Computed values

Formula & Space group & Theory & Result \\
\hline
Ga2Si2O7 & P21/c & DFT (r2SCAN) & cell volume V (22 atoms) 241.3 Å³ \\
MgPbSe$_{4}$Sn$_{2}$ & Cmmm & MACE-MPA-0 (machine-learned potential) & volume of the conventional unit cell 426.0 Å³; number of formula units Z 2 \\
Re4Ge2Si5 & P-4c2 & DFT (r2SCAN) & conventional cell volume (44 atoms) 620.8 Å³ \\
Sr2ZrNbO6 & P4/mmm & DFT (LDA) & unit-cell volume (10 atoms) 132.6 Å³; volume per atom 13.26 Å³ \\